First-principles data

At the r2SCAN meta-GGA level, Mg14SnV (Amm2, No. 38) shows a D(EF) of 0.36 per eV per atom.

At the r2SCAN meta-GGA level, B3FeV (Cmcm, No. 63) shows a D(EF) of 0.36 per eV per atom.

According to r2SCAN meta-GGA, Au2Ba2In (P4/mbm, No. 127) has a D(EF) of 0.67 per eV per atom.

At the r2SCAN+rVV10 level, Na3PaNp2Te6 (C2/m) shows a D(EF) of 0.45 per eV per atom.

According to r2SCAN meta-GGA, Co3Pd5 (P4/mmm, No. 123) has a D(EF) of 0.79 per eV per atom.

According to r2SCAN meta-GGA, SiZnZr (Pnma, No. 62) has a D(EF) of 0.15 per eV per atom.

At the r2SCAN meta-GGA level, MnCoNiGa (F-43m) shows a D(EF) of 0.24 per eV per atom.

At the r2SCAN meta-GGA level, N4TiW3 (Pm-3m, No. 221) shows a D(EF) of 0.58 per eV per atom.

According to r2SCAN meta-GGA, MgCuGe (P4/nmm) has a D(EF) of 0.28 per eV per atom.

According to r2SCAN meta-GGA, Mg3Pd2PtSc3 (P-62m, No. 189) has a D(EF) of 0.70 per eV per atom.

According to r2SCAN meta-GGA, Pt3Ti5 (P6_3/mcm, No. 193) has a D(EF) of 0.64 per eV per atom.

At the r2SCAN meta-GGA level, FeMoP (Pnma, No. 62) shows a D(EF) of 0.37 per eV per atom.

According to r2SCAN meta-GGA, ZrCo3Si2 (C2/m) has a D(EF) of 0.38 per eV per atom.

At the r2SCAN meta-GGA level, N3NbP (Amm2, No. 38) shows a D(EF) of 0.14 per eV per atom.

At the r2SCAN+rVV10 level, Br15C4Pr10 (P-1, No. 2) shows a D(EF) of 0.12 per eV per atom.

According to r2SCAN meta-GGA, Heusler GaMnRu2 has a D(EF) of 0.43 per eV per atom.